Computed values

crystal, symmetry, method, spin contribution to the magnetization [T]
Mn2TiSb, Fm-3m, r²SCAN + SOC, 0.92
Mn2Co2NiPtGa2, P-4m2, r²SCAN + SOC, 1.18
Ni14GaAs, P4/mmm, r²SCAN + SOC, 0.53
CrFe14Co, Cmmm, r²SCAN + SOC, 2.19
ZrCo4Al, F-43m, r²SCAN + SOC, 0.80
FeNi6Rh2, C2/m, r²SCAN + SOC, 1.06
PbZnMnF6, P-31c, r²SCAN + SOC, 0.43
Co3Se8, R-3, r²SCAN + SOC, 0.06
BaCoAuP, P4/nmm, r²SCAN + SOC, 0.10
Fe2Pt4Cu3, C2/m, r²SCAN + SOC, 0.74
HfMn2Pt9, P4/mmm, r²SCAN + SOC, 0.60
CsFe3(SeO3)2F6, P-3m1, r²SCAN + SOC, 0.21
TiCoPdSn, I-4m2, r²SCAN + SOC, 0.22
Fe4CoRh, C2/m, r²SCAN + SOC, 2.30
V6AlGe, Pm-3, r²SCAN + SOC, 0.26
Co2NiRh, I-4m2, r²SCAN + SOC, 1.40